r2SCAN gives AlV4Se8 (space group F-43m) a bulk modulus of 68 GPa.
SevenNet-0 (machine-learned potential) gives BaLaLuO2 (space group P4/mmm, #123) (periodic 1/1 multilayer) a bulk modulus of 39 GPa.
PET-OMAD-S (machine-learned potential) gives sodium bismuth sulfide (space group Cm, #8) a bulk modulus of 35 GPa.
r2SCAN predicts that LaYAu2 (space group Amm2, #38) has a bulk modulus of 79 GPa.
r2SCAN gives MoPt2Ge2Si (space group Pmc21) a bulk modulus of 187 GPa.
r2SCAN gives CaRhPd (space group Imma, #74) a bulk modulus of 120 GPa.
r2SCAN predicts that Ti4Mo3Rh (space group Pmmm, #47) has a bulk modulus of 188 GPa.
r2SCAN predicts that LaNiCu (space group P-6m2, #187) has a bulk modulus of 82 GPa.
r2SCAN+rVV10 predicts that C9H11CdClN6O (space group P-1) has a bulk modulus of 9 GPa.
r2SCAN predicts that Ti2Zn2Al (space group Cmmm, #65) has a bulk modulus of 116 GPa.
PET-OMat-S (machine-learned potential) gives Cd2HgMgS4 (space group Pmm2, #25) a bulk modulus of 53 GPa.
r2SCAN+U gives Tl2Fe2HfMo6O24 (space group P-1, #2) a bulk modulus of 21 GPa.
PBEsol predicts that In2Al2N3Sb (space group Pm) has a bulk modulus of 102 GPa.
PBEsol gives CaNiSi2 (space group Cmcm, #63) a bulk modulus of 103 GPa.
PBEsol predicts that Sr2Mg2HfScPd4 (space group C222) has a bulk modulus of 70 GPa.
r2SCAN gives YCuGe (space group P63/mmc) a bulk modulus of 96 GPa.
PET-OMat-S (machine-learned potential) predicts that Li2GeN2 (space group I4/mmm, #139) has a bulk modulus of 44 GPa.
r2SCAN predicts that CaVO2 (space group R-3m, #166) has a bulk modulus of 151 GPa.
PBEsol gives scandium phosphate (space group Cmmm, #65) a bulk modulus of 227 GPa.
r2SCAN predicts that silver orthophosphate (space group R3c, #161) has a bulk modulus of 82 GPa.
r2SCAN predicts that LuTiB4 (space group P6/mmm, #191) has a bulk modulus of 217 GPa.
r2SCAN gives layered perovskite strontium pyroniobate (space group Cmc21, #36) a bulk modulus of 110 GPa.
r2SCAN+rVV10 predicts that CsKNaBi (space group P-3m1, #164) has a bulk modulus of 13 GPa.
r2SCAN predicts that Cs5InTe3 (space group P1, #1) has a bulk modulus of 9 GPa.
EAM (force field) gives FePt2Pd (space group Pmmm, #47) a bulk modulus of 255 GPa.
r2SCAN+rVV10 predicts that PZT 80/20 (space group Cm, #8) has a bulk modulus of 132 GPa.
r2SCAN predicts that V3W3Al2 (space group Pmm2) has a bulk modulus of 219 GPa.
r2SCAN gives CuMgF6 (space group R-3, #148) a bulk modulus of 41 GPa.
MACE-MPA-0+D3(BJ) (machine-learned potential) predicts that Ca3LuNP2 (space group Immm, #71) has a bulk modulus of 69 GPa.
r2SCAN predicts that zinc-blende SnGe has a bulk modulus of 54 GPa.
r2SCAN gives fct CoPt a bulk modulus of 230 GPa.
r2SCAN predicts that Gd3SiO5N (space group Cmc21) has a bulk modulus of 144 GPa.